Task: estimate the MACE-MPA-0 (machine-learned potential) result for neutral v_O (5-fold site) in NaBa2Ta3O9 [P-3m1] (30-site supercell, all Δμ = 0 relative to the elemental phases).
Answer: formation energy 6.01 eV

Task: estimate the SevenNet-0 (machine-learned potential) result for neutral Sb_i in Sr2Sb2O2S3 [C2/m] (27-site supercell, all Δμ = 0 relative to the elemental phases).
Answer: formation energy 1.80 eV

Task: estimate the HSE result for neutral As_Ga in GaAlAs2 [Cm] (40-site supercell, all Δμ = 0 relative to the elemental phases) (remark: doubtful: it includes the strain energy of another functional's geometry).
Answer: formation energy 0.48 eV

Task: estimate the r²SCAN+rVV10 result for neutral v_Te in AgZn2InTe4 [I-42m] (at the Te-rich extreme).
Answer: formation energy 2.36 eV

Task: estimate the LDA result for neutral v_Ta (site 3 of 3) in Ta3TiC3Si [Cm] (24-site supercell, all Δμ = 0 relative to the elemental phases) (remark: doubtful: it includes the strain energy of another functional's geometry).
Answer: formation energy 4.60 eV

Task: estimate the r²SCAN+rVV10 result for a neutral O interstitial in TaNi6Ga [P-6m2] (24-atom cell, from the pure elements).
Answer: formation energy -0.46 eV

Task: estimate the GGA-PBEsol result for a neutral La vacancy in LaNi3Cu2 [P6/mmm] (36-atom cell, from the pure elements).
Answer: formation energy 4.14 eV

Q: What does r²SCAN give for neutral v_Ni in LaNiSi [I4_1md] (at the Ni-rich extreme)?
A: The formation energy is 1.16 eV.

Task: estimate the r²SCAN+rVV10 result for neutral v_Te in LiGe3SbTe5 [R3m] (at the Te-rich extreme).
Answer: formation energy 1.65 eV

Task: estimate the r²SCAN+rVV10 result for neutral v_Ni in NiCu2Si [I-4m2] (32-site supercell, all Δμ = 0 relative to the elemental phases).
Answer: formation energy 1.17 eV

Task: estimate the N12 result for neutral N_i in LaMnAl3 [Pm-3m] (40-site supercell, all Δμ = 0 relative to the elemental phases).
Answer: formation energy -0.24 eV

Task: estimate the LDA result for neutral Ge_Si in La2Ni2GeSi [P4mm] (24-site supercell, all Δμ = 0 relative to the elemental phases) (remark: doubtful: it includes the strain energy of another functional's geometry).
Answer: formation energy 0.01 eV

Q: What does r²SCAN give for a neutral Ni interstitial in CaNiCu4 [P-6m2] (36-atom cell, from the pure elements)?
A: The formation energy is 1.71 eV.

Task: estimate the MACE-MPA-0+D3(BJ) (machine-learned potential) result for neutral Zn_i in ZnSiN2 (zinc silicon nitride) [R3m] (28-site supercell, all Δμ = 0 relative to the elemental phases).
Answer: formation energy 5.40 eV

Task: estimate the r²SCAN+rVV10 result for neutral v_Bi in NaBiS2 (sodium bismuth disulfide) [C2/c] (at the Bi-rich extreme).
Answer: formation energy 3.45 eV

Q: What does N12 give for neutral v_Ni (site 1 of 4) in TaNi9Sb2 [P4/mmm] (48-site supercell, all Δμ = 0 relative to the elemental phases) (remark: doubtful: it includes the strain energy of another functional's geometry)?
A: The formation energy is 2.34 eV.

Q: What does vdW-DF2 give for a neutral H interstitial in MgZr2Mo [P4/mmm] (32-atom cell, from the pure elements) (remark: doubtful: it includes the strain energy of another functional's geometry)?
A: The formation energy is -0.45 eV.

Task: estimate the optPBE-vdW result for neutral v_Rh in Rh2Cu5 [P-1] (Cu-rich limit, 28-atom supercell) (remark: doubtful: it includes the strain energy of another functional's geometry).
Answer: formation energy 0.71 eV

Task: estimate the r²SCAN result for a neutral Au vacancy in Heusler YAu2In [Fm-3m] (Au-rich).
Answer: formation energy 0.81 eV

Task: estimate the r²SCAN+SOC result for neutral v_N (site 4 of 5) in Ta3W5C3N5 [Pm] (32-site supercell, all Δμ = 0 relative to the elemental phases) (remark: doubtful: it includes the strain energy of another functional's geometry).
Answer: formation energy 0.93 eV

Task: estimate the PET-MAD-S 1.6 (machine-learned potential) result for neutral Ag_Sn in Ag2SnBiTe4 [P2/m] (32-site supercell, all Δμ = 0 relative to the elemental phases).
Answer: formation energy 0.78 eV

Q: What does LDA give for neutral v_Mg (site 3 of 3) in SrMg6Ga2 [P4/mmm] (36-site supercell, all Δμ = 0 relative to the elemental phases) (remark: doubtful: it includes the strain energy of another functional's geometry)?
A: The formation energy is 1.34 eV.

Q: What does r²SCAN give for a neutral V vacancy in V4CP2 [P-62m] (site 6k at 0.21 0.76 0.5, V-rich)?
A: The formation energy is 2.39 eV.

Task: estimate the LDA result for neutral Ag_Y in YAg5 [F-43m] (Ag-rich limit, 24-atom supercell) (remark: doubtful: it includes the strain energy of another functional's geometry).
Answer: formation energy 1.74 eV

Task: estimate the vdW-DF result for neutral v_O (4-fold site) in BaH4O3 [Pmc2_1] (32-site supercell, all Δμ = 0 relative to the elemental phases) (remark: doubtful: it includes the strain energy of another functional's geometry).
Answer: formation energy 3.59 eV

Task: estimate the r²SCAN result for neutral v_Er in ErCoSi2 [Cmcm] (at the Er-rich extreme).
Answer: formation energy 4.74 eV

Task: estimate the PET-OMat-S (machine-learned potential) result for a neutral Pt-on-Cu antisite (site 1 of 3) in Sc6PtCu5 [Cmmm] (36-atom cell, from the pure elements).
Answer: formation energy -2.05 eV

Task: estimate the r²SCAN+SOC result for neutral W_Nb in TaNb2W4Mo [Pmmm] (32-site supercell, all Δμ = 0 relative to the elemental phases).
Answer: formation energy -0.02 eV

Task: estimate the r²SCAN+rVV10 result for neutral v_S (site 3 of 8) in Sn3Pt2S8Se2 [P3m1] (60-site supercell, all Δμ = 0 relative to the elemental phases) (remark: doubtful: it includes the strain energy of another functional's geometry).
Answer: formation energy 2.14 eV

Q: What does r²SCAN give for neutral v_Ge (next to 3 Ir) in Mg4IrPdGe2 [P-6m2] (32-site supercell, all Δμ = 0 relative to the elemental phases) (remark: doubtful)?
A: The formation energy is 2.50 eV.

Task: estimate the r²SCAN result for neutral v_Cd in La23Pt7Cd4 [P6_3mc] (at the Cd-rich extreme).
Answer: formation energy 1.87 eV

Task: estimate the GGA-PBEsol result for neutral v_Te (next to 2 Hg and 2 Mg) in MgHg3Se2Te2 [Pmm2] (32-site supercell, all Δμ = 0 relative to the elemental phases).
Answer: formation energy 1.89 eV